the magnesium molybdenum oxide MgMo2O4 (Fd-3m, #227) was studied in r2SCAN+U, with HSE06's ε∞, where its highest Γ-point phonon frequency including LO–TO splitting equals 653 1/cm.

cobalt manganite (I41/amd, #141) was studied in r2SCAN+U, with HSE06's ε∞, where its highest Γ-point phonon frequency including LO–TO splitting equals 721 1/cm.